Simulation summary

NaTmTi2O6 (space group Pmn21, #31) | HSE06+D3 | volume of the conventional unit cell (Z = 2): 208.8 Å³
Pb2CuTeO6 (space group I4/m, #87) | SevenNet-l3i5 (machine-learned potential) | volume of the conventional unit cell: 264.9 Å³ | number of atoms in the cell: 20 | volume per atom: 13.24 Å³
LaGaSb2 (space group C2221, #20) | r²SCAN+rVV10 | volume of the conventional unit cell (16 atoms): 440.6 Å³
LiZn2InSe4 (space group I-42m, #121) | r2SCAN | volume of the conventional unit cell (Z = 2): 388.6 Å³ | volume per atom: 24.29 Å³
Mo3OsBe8 (space group P3m1) | r2SCAN | volume of the conventional unit cell: 121.1 Å³ | number of formula units Z: 1 | volume per atom: 10.09 Å³
TaMo2 (space group Fmmm, #69) | EAM (force field) | volume of the conventional unit cell: 195.3 Å³ | number of formula units Z: 4
TaNb3AsP3 (space group Cm, #8) | PBEsol | volume of the conventional unit cell: 254.7 Å³ | number of formula units Z: 2
BaPbZrSnO6 (space group F-43m, #216) | SevenNet-l3i5 (machine-learned potential) | volume of the conventional unit cell (40 atoms): 590.1 Å³ | volume per atom: 14.75 Å³
Rb2SnBr2I4 (space group Imm2, #44) | PBE | volume of the conventional unit cell (18 atoms): 788.6 Å³ | volume per atom: 43.81 Å³
MgO (space group P63mc, #186) | r²SCAN+SOC | volume of the conventional unit cell: 237.6 Å³ | number of formula units Z: 10
TiRuRhTl (space group F-43m, #216) | PET-OMat-S (machine-learned potential) | volume of the conventional unit cell (Z = 4): 259.4 Å³ | volume per atom: 16.21 Å³
B2 USb | rVV10 | volume of the conventional unit cell: 53.94 Å³ | number of formula units Z: 1 | volume per atom: 26.97 Å³
PbTi2NbO6 (space group R32) | PBE | volume of the conventional unit cell (hexagonal axes, Z = 3): 359.8 Å³
PdAu (space group C2/m, #12) | HSE12s | volume of the conventional unit cell (Z = 4): 129.8 Å³
Rb2MgHgF6 (space group Fm-3m, #225) | vdW-DF-cx | volume of the conventional unit cell (40 atoms): 645.9 Å³
InCl3 (space group C2/m) | HSE06+D3 | volume of the conventional unit cell (16 atoms): 443.0 Å³
PdPt3Ge4 (space group Pm) | PBE | volume of the conventional unit cell (8 atoms): 134.3 Å³ | volume per atom: 16.78 Å³
ZrMoN (space group P3m1, #156) | PBEsol | volume of the conventional unit cell (3 atoms): 41.36 Å³
Ca2NiIO6 (space group P21/c) | r²SCAN+U | volume of the conventional unit cell (Z = 2): 240.0 Å³
LiAgSn2F10·2H2O (space group P1, #1) | r2SCAN | volume of the conventional unit cell: 236.0 Å³ | number of atoms in the cell: 20
RuPb4P4 (space group P1, #1) | PBEsol | volume of the conventional unit cell (Z = 1): 215.7 Å³ | volume per atom: 23.96 Å³
ZrNiPdSi2 (space group I-4m2) | r2SCAN | volume of the conventional unit cell (10 atoms): 147.0 Å³
ThB12 (space group Fm-3m, #225) | r2SCAN | volume of the conventional unit cell: 438.9 Å³ | number of formula units Z: 4
KCs3I4 (space group Cmmm) | PBEsol | volume of the conventional unit cell: 844.5 Å³ | number of formula units Z: 2 | volume per atom: 52.78 Å³